Computed values

Si4Ge3C (P-43m)
functional: PET-OMAD-S (machine-learned potential)
unit cell volume: 143.2 Å³
number of atoms in the cell: 8

rhombohedral CsICl2 (R-3m)
functional: rev-vdW-DF2
unit cell volume (hexagonal axes, Z = 3): 415.9 Å³

tetragonal Sr2PtAu3Ga4 (P-4m2)
functional: DFT (r2SCAN)
unit cell volume: 209.7 Å³
number of formula units Z: 1

tetragonal ordered Mg0.25Cd0.25Hg0.5S (I-42m)
functional: SOGGA11
unit cell volume (16 atoms): 437.3 Å³
volume per atom: 27.33 Å³

trigonal ZnHfN2 (P3m1)
functional: SevenNet-0 (machine-learned potential)
unit cell volume: 49.22 Å³
number of formula units Z: 1

triclinic C6H16Al2Cl4N2 (P-1)
functional: rVV10
unit cell volume: 332.2 Å³
number of atoms in the cell: 30

CaPdGa4 (Cmcm)
functional: DFT (PBEsol)
unit cell volume (24 atoms): 436.8 Å³

tetragonal Ni3RuGa4 (P4/mmm)
functional: DFT (r2SCAN)
unit cell volume (Z = 1): 98.96 Å³